{"formula": "orthorhombic NaAgNpSe3 (sodium silver neptunium selenide)", "sg": "Cmcm, #63", "xc": "r2SCAN+rVV10", "total spin moment [μB/formula unit]": 0.00}
{"formula": "Rb2PtSbAs", "sg": "Pnma", "xc": "r2SCAN", "total magnetic moment [μB/formula unit]": 0.00}
{"formula": "cubic Tl3TaS4 (thallium tantalum sulfide)", "sg": "I-43m, #217", "xc": "r2SCAN", "net moment m per formula unit [Bohr magnetons]": 0.00}
{"formula": "orthorhombic magnesium metavanadate", "sg": "Pbca, #61", "xc": "r2SCAN+U", "total magnetic moment [μB per formula unit]": 0.00}
{"formula": "tetragonal AgCuOTe", "sg": "P4/nmm, #129", "xc": "r2SCAN", "magnetic moment [μB per formula unit]": 0.00}
{"formula": "MgNiO2", "sg": "I4/mmm", "xc": "HSE06", "total spin moment [μB per formula unit]": 0.00}
{"formula": "spinel manganese ferrite", "xc": "PBE", "total spin moment per formula unit [μB]": 5.00}
{"formula": "tetragonal ScZr2In intermetallic", "sg": "P4/mmm, #123", "xc": "r2SCAN", "net moment m per formula unit [Bohr magnetons]": 0.00}
{"formula": "hexagonal NaAl2O2N", "sg": "P6_3/mmc, #194", "xc": "r2SCAN", "net magnetic moment [μB/formula unit]": 0.00}
{"formula": "NiPSe", "sg": "Pbcn", "xc": "r2SCAN", "net moment m per formula unit [Bohr magnetons]": 0.00}
{"formula": "rhombohedral Fe3TeO6", "sg": "R3, #146", "xc": "PBEsol", "remark": "another spin order may be lower", "magnetic moment per formula unit [μB]": 4.09}
{"formula": "double perovskite Ba2EuSbO6", "xc": "r2SCAN", "net moment per formula unit [μB]": 6.0}
{"formula": "cubic HfTaCo2 intermetallic", "sg": "Fm-3m, #225", "xc": "r2SCAN", "net moment [μB/formula unit]": 2.91}
{"formula": "tetragonal VRu4Ge3 (vanadium ruthenium germanide)", "sg": "I4/mmm, #139", "xc": "SCAN", "remark": "other calculations of this phase find no net moment", "total magnetic moment [μB/formula unit]": 0.88}
{"formula": "LiSbF6", "sg": "P42/m", "xc": "PBE", "magnetic moment per formula unit [μB]": 0.00}
{"formula": "monoclinic Mg16HfGe8Si7N32", "sg": "Cm, #8", "xc": "r2SCANh", "magnetic moment [μB/formula unit]": 0.00}
{"formula": "trigonal EuSiN2", "sg": "P3m1, #156", "xc": "SCAN", "remark": "another spin order may be lower", "total magnetic moment per formula unit [μB]": 7.00}
{"formula": "cubic bismuth monotelluride", "sg": "Fm-3m, #225", "xc": "r2SCAN", "total spin moment [μB/formula unit]": 0.00}
{"formula": "cubic ScMgPt2 intermetallic", "sg": "Fm-3m, #225", "xc": "r2SCAN", "magnetic moment per formula unit [μB]": 0.00}
{"formula": "monoclinic MoSn2S2Se4", "sg": "C2/m, #12", "xc": "LDA", "remark": "another spin order may be lower", "magnetic moment per formula unit [μB]": 0.82}
{"formula": "monoclinic RuV2Te6 (ruthenium vanadium telluride)", "sg": "C2/c, #15", "xc": "r2SCAN+rVV10", "net magnetic moment [μB/formula unit]": 0.00}
{"formula": "Cr(SO4)2", "sg": "R3", "xc": "r2SCAN+U", "total spin moment per formula unit [μB]": 2.00}
{"formula": "orthorhombic VW3O8 (vanadium tungsten oxide)", "sg": "Immm, #71", "xc": "PBEsol", "remark": "another spin order may be lower", "magnetic moment per formula unit [μB]": 0.66}
{"formula": "Ba2EuCu6Al3", "sg": "C2/m", "xc": "r2SCAN", "remark": "another spin order may be lower", "total spin moment [μB/formula unit]": 7.62}